## LaYO2(O2) in Cm
DFT (r2SCAN) results
average linear thermal expansion coefficient at 300 K: 9.4 ppm/°C
average linear thermal expansion coefficient between 300 and 1000 K: 10.5 ppm/°C
αL (full QHA, 300 K): 9.8 ppm/°C
mean Gruneisen coefficient γ(300 K): 1.62
isochoric temperature derivative of pressure at 300 K: 3.9 MPa/K
relative volume increase due to zero-point motion: 0.67 % of volume

## post-titanite CaGe2O5
DFT (r2SCAN) results
average linear thermal expansion coefficient at 300 K: 7.1 ppm/°C
average linear thermal expansion coefficient between 300 and 1000 K: 8.7 ppm/°C
αL (full QHA, 300 K): 7.2 ppm/°C
mean Gruneisen coefficient γ(300 K): 1.21
isochoric temperature derivative of pressure at 300 K: 3.3 MPa/K
relative volume increase due to zero-point motion: 0.83 % of volume

## Ni in Fm-3m
DFT (r2SCAN) results
average linear thermal expansion coefficient at 300 K: 10.9 ppm/°C
average linear thermal expansion coefficient between 300 and 1000 K: 11.7 ppm/°C
αL (full QHA, 300 K): 11.5 ppm/°C
electronic contribution to the CTE: 0.1 ppm/°C
mean Gruneisen coefficient γ(300 K): 1.87
isochoric temperature derivative of pressure at 300 K: 7.0 MPa/K
experiment: linear thermal expansion coefficient = 13.3 10⁻⁶/K (annealed), Grüneisen parameter = 1.88 (fcc)

## TiTa3C4 in Pm-3m
DFT (r2SCAN) results
average linear thermal expansion coefficient at 300 K: 5.8 ppm/°C
average linear thermal expansion coefficient between 300 and 1000 K: 6.9 ppm/°C
αL (full QHA, 300 K): 5.9 ppm/°C
mean Gruneisen coefficient γ(300 K): 1.95
isochoric temperature derivative of pressure at 300 K: 5.5 MPa/K
relative volume increase due to zero-point motion: 0.55 % of volume